Calculated properties

La2Pt3Al5 in Ibam | r²SCAN | colour parameter L* 74 | a* value 1 | yellowness (b*) -1 | CIE 1976 a,b chroma 1
ScPd4In intermetallic in C2/m | r²SCAN | colour parameter L* 79 | a* value 1 | yellowness (b*) 7 | CIE 1976 a,b chroma 7
Mg6AgIn2 in C2/m | r²SCAN | colour parameter L* 94 | a* value -1 | yellowness (b*) 0.00 | CIE 1976 a,b chroma 1
RhSn4 in Ccce | r²SCAN | colour parameter L* 83 | a* value 0.00 | yellowness (b*) -1 | CIE 1976 a,b chroma 1
ScRh2Cu intermetallic in P4/mmm | r²SCAN | colour parameter L* 79 | a* value -2 | yellowness (b*) -2 | CIE 1976 a,b chroma 3
Ca2AgAu3Al4 intermetallic in P-4m2 | r²SCAN | colour parameter L* 84 | a* value 3 | yellowness (b*) 1 | CIE 1976 a,b chroma 3
CeAm2O6 (cerium americium oxide) in P-3m1 | r²SCAN | colour parameter L* 44 | a* value -4 | yellowness (b*) -11 | CIE 1976 a,b chroma 12
Hf3Au2Ga4 intermetallic in C2/m | r²SCAN | colour parameter L* 77 | a* value 1 | yellowness (b*) 2 | CIE 1976 a,b chroma 2
BaSn2 intermetallic in P-3m1 | r²SCAN | colour parameter L* 75 | a* value 0.00 | yellowness (b*) -2 | CIE 1976 a,b chroma 2
Zr4AgAu3 intermetallic in P4mm | r²SCAN | colour parameter L* 79 | a* value -2 | yellowness (b*) -3 | CIE 1976 a,b chroma 4
ordered La3In0.5Ga0.5 in P4/mmm | r²SCAN | colour parameter L* 86 | a* value -1 | yellowness (b*) 3 | CIE 1976 a,b chroma 3
WPt14Cu intermetallic in P4/mmm | r²SCAN | colour parameter L* 89 | a* value 0.00 | yellowness (b*) 3 | CIE 1976 a,b chroma 3